Mg₃Sc₄Rh (space group P4/mmm) / HSE06 / unit cell volume (Z = 1): 173.6 Å³ / volume per atom: 21.70 Å³